Q: What does DFT-r2SCAN give for Hf3FeCo8 (R3m)?
A: The unit cell volume (hexagonal axes) is 473.0 Å³, the number of formula units Z is 3 and the volume per atom is 13.14 Å³.

Q: What does DFT-PBEsol give for Mg3Ni3As4 (P-43m)?
A: The unit cell volume (Z = 1) is 180.4 Å³ and the volume per atom is 18.04 Å³.

Q: What does revPBE give for orthorhombic K3SbS4?
A: The volume of the unit cell (Z = 4) is 1063 Å³.

Task: estimate the DFT-r2SCAN result for SrCu2O2 (I41/amd).
Answer: unit-cell volume (20 atoms) 293.2 Å³ and volume per atom 14.66 Å³

Q: What does DFT-PBEsol give for ordered Hg0.625Zn0.375S0.5Se0.5 (#8)?
A: The cell volume (32 atoms) is 789.1 Å³.

Q: What does MACE-MPA-0 (machine-learned potential) give for BiSbSe3 (Immm)?
A: The unit cell volume (20 atoms) is 553.3 Å³ and the volume per atom is 27.66 Å³.

Q: What does MACE-MPA-0 (machine-learned potential) give for Hf1 Pt2 (#69)?
A: The volume of the conventional unit cell is 210.8 Å³ and the number of atoms in the cell is 12.

Task: estimate the r2SCAN+rVV10 result for Mo2 Te6 Ti1 (#12).
Answer: unit cell volume 481.0 Å³ and number of formula units Z 2